Computed values

Crystal & Symmetry & measured & Functional & Remark & B/G & Longitudinal sound velocity [km s⁻¹] & Transverse elastic wave velocity v$_{t}$ [km s⁻¹] & Average sound speed v$_{avg}$ [km s⁻¹] & Debye temperature θ$_{D}$ [K] & Minimum lattice thermal conductivity [W/(m·K)] \\
\hline
Sr$_{4}$AgZn$_{3}$ & Pmm2, orthorhombic & - & DFT-r2SCAN & metallic, and in good metals electrons carry most of the heat & 2.70 & 3.06 & 1.52 & 1.71 & 161 & 0.34 \\
Ti$_{2}$VPtN & P4/mmm, tetragonal & - & DFT-r2SCAN & metallic, and in good metals electrons carry most of the heat & 1.79 & 6.51 & 3.68 & 4.10 & 516 & 1.4 \\
Ba$_{2}$Ag & C2/m, monoclinic & - & DFT-r2SCAN & metallic, and in good metals electrons carry most of the heat & 1.74 & 2.25 & 1.28 & 1.43 & 118 & 0.21 \\
scheelite thulium vanadate & - & - & DFT-r2SCAN & - & 2.45 & 6.11 & 3.14 & 3.52 & 466 & 1.4 \\
Co$_{7}$Si & Fm$\bar{3}$m, cubic & - & DFT-r2SCAN & metallic, and in good metals electrons carry most of the heat & 2.40 & 6.14 & 3.18 & 3.56 & 479 & 1.4 \\
La$_{2}$NiScS$_{5}$ & Cmc2$_{1}$, orthorhombic & - & DFT-r2SCAN & - & 2.04 & 5.35 & 2.91 & 3.25 & 351 & 0.82 \\
Au$_{3}$Ge$_{4}$ & C2/m, monoclinic & - & DFT-r2SCAN & metallic, and in good metals electrons carry most of the heat & 4.31 & 3.40 & 1.43 & 1.62 & 177 & 0.47 \\
Y$_{2}$IrPtGa$_{4}$ & Amm2, orthorhombic & - & DFT-r2SCAN & metallic, and in good metals electrons carry most of the heat & 2.26 & 4.31 & 2.27 & 2.54 & 287 & 0.71 \\
wurtzite GaP & P63mc & GaP (F-43m): longitudinal speed of sound = 6.32 km/s (298 K), transverse speed of sound = 3.75 km/s; GaP (sphalerite, F-43m): Debye temperature = 446 K & DFT-r2SCAN & - & 1.53 & 6.30 & 3.72 & 4.12 & 450 & 1.0 \\
Pr$_{3}$CBr$_{5}$ & P$\bar{1}$, triclinic & - & r2SCAN+rVV10 & - & 1.79 & 2.87 & 1.62 & 1.80 & 171 & 0.35 \\
BaSrPt$_{8}$B$_{2}$ & P6/mmm, hexagonal & - & DFT-r2SCAN & metallic, and in good metals electrons carry most of the heat & 3.35 & 3.98 & 1.84 & 2.07 & 240 & 0.65 \\
YNiCuSn & F$\bar{4}$3m, cubic & - & DFT-r2SCAN & metallic, and in good metals electrons carry most of the heat & 2.79 & 4.53 & 2.23 & 2.50 & 288 & 0.75 \\
PrPdP & P63/mmc & - & DFT-r2SCAN & metallic, and in good metals electrons carry most of the heat & 2.23 & 4.95 & 2.62 & 2.93 & 318 & 0.75 \\
Cs$_{3}$KTl$_{2}$H$_{6}$ & P$\bar{3}$m1, trigonal & - & r2SCAN+rVV10 & - & 1.33 & 2.53 & 1.55 & 1.71 & 175 & 0.37 \\
BaCaCdAs$_{2}$ & Cmc2$_{1}$, orthorhombic & - & r2SCAN+rVV10 & - & 1.54 & 4.11 & 2.43 & 2.69 & 264 & 0.54 \\
RhPd$_{2}$Pt$_{2}$ & C2/m, monoclinic & - & DFT-r2SCAN & metallic, and in good metals electrons carry most of the heat & 2.77 & 4.56 & 2.25 & 2.53 & 306 & 0.83 \\
HfTi$_{2}$S$_{6}$ & P$\bar{3}$1m, trigonal & - & r2SCAN+rVV10 & - & 1.42 & 4.33 & 2.61 & 2.89 & 315 & 0.71 \\
AmOBr (americium oxybromide) & P4/nmm, tetragonal & - & DFT-r2SCAN & - & 1.33 & 2.64 & 1.62 & 1.79 & 190 & 0.42 \\
Ti2Ni2GeSb & I-42d & - & DFT-r2SCAN & metallic, and in good metals electrons carry most of the heat & 1.85 & 6.01 & 3.37 & 3.75 & 443 & 1.1 \\
Sr$_{2}$Au$_{4}$InSi$_{3}$ & P$\bar{4}$m2, tetragonal & - & DFT-r2SCAN & metallic, and in good metals electrons carry most of the heat & 2.67 & 3.78 & 1.89 & 2.12 & 228 & 0.55 \\
Nd$_{3}$Pt$_{4}$ & R$\bar{3}$, rhombohedral & - & DFT-r2SCAN & metallic, and in good metals electrons carry most of the heat & 3.77 & 3.39 & 1.50 & 1.69 & 179 & 0.45 \\
KTe$_{2}$F$_{9}$ & P$\bar{1}$, triclinic & - & r2SCAN+rVV10 & - & 2.15 & 3.10 & 1.66 & 1.86 & 223 & 0.58 \\
Ti$_{3}$CoAu & Cmcm, orthorhombic & - & DFT-r2SCAN & metallic, and in good metals electrons carry most of the heat & 2.40 & 4.99 & 2.58 & 2.89 & 345 & 0.91 \\